Calculated properties

Formula, Space group, Method, Unit cell volume (4 atoms) [Å³]
AlZrTe₂, P3̄m1, DFT-r2SCAN, 108.1